- La₂MnPt₄Sb₃ [P4̄m2, no. 115]: r2SCAN cell volume 221.2 Å³, number of formula units Z 1
- BaSr [Cmmm, no. 65]: r2SCAN cell volume 239.8 Å³, number of formula units Z 2